First-principles data

When Th5SbTe4 (P4/mmm, No. 123) is calculated with r2SCAN+rVV10, the shear modulus μ is 56 GPa and the E-modulus is 139 GPa.